Simulation summary

| formula | space group | method | unit cell volume (hexagonal axes) [Å³] | number of atoms in the cell |
|---|---|---|---|---|
| Ag3CuBr8 | R-3m, #166 | revTPSS | 906.1 | 36 |